Calculations on double perovskite barium manganese tungstate (space group Fm-3m) with WC (remark: not the ground state) yield a total magnetic moment per atom of 0.50 μB per atom.

With r²SCAN, we obtain for Cl2 Cs1 K1 O8 (space group P2₁/m) a total magnetic moment per atom of 0.00 μB per atom.

With r²SCAN, we obtain for Nb1 Pt3 Si1 (space group I4/mmm) a total magnetic moment per atom of 0.00 μB per atom.

Calculations on monoclinic wolframite-type copper tungstate (+1% (010) biaxial strain) with HSE (remark: not the ground state) yield a total magnetic moment per atom of 0.17 μB per atom.

Calculations on Ac1 Am3 N4 (space group Cmmm) with r²SCAN yield a total magnetic moment per atom of 2.25 μB per atom.

Calculations on Cr1 Pd5 Te1 (space group P4/mmm) (16 GPa) with HSE yield a total magnetic moment per atom of 0.00 μB per atom.

Calculations on Ca4RhGe (space group C2/c) with r²SCAN yield a total magnetic moment per atom of 0.07 μB per atom.

Calculations on Ba3 Li1 O6 Tc1 (space group C2/c) with r²SCAN yield a total magnetic moment per atom of 0.18 μB per atom.

Calculations on Co1 Ir2 W1 (space group Amm2) with SCAN yield a total magnetic moment per atom of 0.31 μB per atom.

With r²SCAN, we obtain for Ce1 Ge5 Ru1 (space group C2/m) (remark: the magnetic order is undecided) a total magnetic moment per atom of 0.00 μB per atom.

Calculations on Co2 Ti3 W5 (space group P4/mmm) with r²SCAN (remark: the magnetic order is undecided) yield a total magnetic moment per atom of 0.00 μB per atom.

With r2SCAN+U, we obtain for potassium hexafluoromanganate(IV) (space group P6₃mc) a total magnetic moment per atom of 0.33 μB per atom.